crystal; space group; case; method; remark; result
antiperovskite Sr₃SbN; -; hole transport; HSE06+SOC; -; "peak τ-scaled power factor σS²/τ at 300 K under the constraint abs(S) ≥ 100 μV K⁻¹ 3.7 ×10¹⁰ W/(m K² s); peak τ-scaled power factor σS²/τ at 600 K under the constraint abs(S) ≥ 100 μV K⁻¹ 13 ×10¹⁰ W/(m K² s); peak τ-scaled power factor σS²/τ at 900 K under the constraint abs(S) ≥ 100 μV K⁻¹ 30 ×10¹⁰ W/(m K² s)"
YScPd (100); Pnma; terminated by Pd over Sc; r²SCAN; -; outward relaxation of surface Pd atoms relative to the slab center -0.43 Å
Tl₅SbSe₆; C2/m; -; r²SCAN+rVV10; -; bulk resistivity times mean free path along the axis where the product is largest 103 ×10⁻¹⁶ Ω m²
IrSi₃P₃; P2₁; n-type conduction; HSE06+SOC; -; "thermoelectric power at 300 K and a carrier density of 1e+18 cm⁻³ -522 μV K⁻¹; thermoelectric power at 300 K and a carrier density of 1e+19 cm⁻³ -328 μV K⁻¹; thermoelectric power at 300 K and a carrier density of 1e+20 cm⁻³ -158 μV K⁻¹; thermoelectric power at 300 K and a carrier density of 1e+21 cm⁻³ -53 μV K⁻¹"
MgNbRuIr; F4̄3m; -; HSE06; -; theoretical band gap in the presence of spin-orbit coupling 0.00 eV
Ba₃Ta₂O₃S₄; P6₃; -; optB86b-vdW; doubtful: it includes the strain energy of another functional's geometry; E_form -2.35 eV/atom
Ca₂HfO₄; Pbam; -; r²SCAN; -; "frequency of the most intense Raman mode 643 cm-1; percentage of the total Raman spectral area in the strongest line 17; Raman efficiency (strongest line) 26 ×10⁻⁹ per cm per sr; total Raman scattering efficiency 150 ×10⁻⁹ per cm per sr; isotropic average of the electronic dielectric tensor 3.74"
NaBeMnSe₃; Cmcm; -; r²SCAN; -; magnetic moment 0.00 Bohr magnetons per atom
Nb₅Pd₄Au; P4/mmm; -; r²SCAN; -; "free-carrier plasma frequency 5.82 eV; r.m.s. Fermi speed 5.59 ×10⁵ m/s; ρ_0λ product 8.81 ×10⁻¹⁶ Ω m²; lowest Drude plasma frequency 4.95 eV; max. plasma freq. 6.21 eV; ρλ product along the best axis 7.64 ×10⁻¹⁶ Ω m²"
CaMoN3; C2/m; electrons; r²SCAN+SOC; The undoped crystal's own electrons and holes change the coefficient by 10 μV/K or more up to 10¹⁹ per cm³ at 900 K, and the second set's often at heavier doping and lower temperature too. Those values hang on the gap, and on giving electrons and holes the same relaxation time. r2SCAN usually makes a gap too narrow. HSE06 gives these bands a gap of 1.73 eV; "thermoelectric power at 300 K and a carrier density of 1e+18 cm⁻³ -740 μV K⁻¹; thermoelectric power at 300 K and a carrier density of 1e+19 cm⁻³ -542 μV K⁻¹; thermoelectric power at 300 K and a carrier density of 1e+20 cm⁻³ -348 μV K⁻¹; thermoelectric power at 300 K and a carrier density of 1e+21 cm⁻³ -171 μV K⁻¹"
Zr5GeTa2C2; I4/mmm; -; r²SCAN+SOC; -; mean atomic volume 18.0 A^3/atom
Fm-3m Al(111) on P42/mnm MgF2(100); -; -; r²SCAN+rVV10; this method failed a lab check: work of separation; work of separation 0.218 J/m²
Mg₂TeSe; P4/mmm; -; r²SCAN; -; "elastic stiffness constant C11 109 GPa; elastic stiffness constant C12 28.8 GPa; elastic stiffness constant C13 31.3 GPa; elastic stiffness constant C33 109 GPa; elastic stiffness constant C44 38.8 GPa; elastic stiffness constant C66 36.8 GPa"
Mg6MnVO8; P4/mmm; -; r²SCAN+U; -; "pressure coefficient of the band gap dE_g/dP 33.6 meV/GPa; theoretical band gap volume deformation potential -5.63 eV; logarithmic volume derivative of the magnetic moment 0.13; bulk modulus −V(∂P/∂V) 168 GPa"
TlIn₃S₅; C2/m; at 300 K; r²SCAN; -; "lattice contribution to the thermal conductivity along a within one grain of size 100 nm 0.43 W/(m K); κ_L ∥ b (within one 100 nm grain) 1.1 W/(m K); phonon thermal conductivity in the c direction inside one 100 nm grain 0.57 W/(m K)"
In₆SnBi₂; Amm2; -; r²SCAN+rVV10; -; "abs. cross section per particle volume (small sphere in water, 400–700 nm) 7.6 μm²/μm³; abs. cross section per particle volume (small sphere in water, 700–1350 nm) 2.3 μm²/μm³"